First-principles data

crystal; space group; functional; remark; energy of formation [eV per atom]
Mg2HfTiO6; R3, rhombohedral; DFT (PBEsol); -; -3.17
SrNi2Cu3; P6/mmm, hexagonal; hybrid DFT (HSE06); doubtful: it includes the strain energy of another functional's geometry; 0.01
ThCoGe2; Cmcm, orthorhombic; DFT (r2SCAN); -; -0.60
NbWTiC3; P3m1, trigonal; r2SCAN+rVV10; -; -0.05
Au2ZrTiO5; Cm, monoclinic; r2SCAN+U; -; -2.29
Ru2FeGa; P4/mmm; DFT (r2SCAN); -; -0.18
CaCo2Ge2; I4/mmm, tetragonal; DFT (r2SCAN); -; -0.41
Ca6AgIn5; P2/m, monoclinic; DFT (r2SCAN); -; -0.53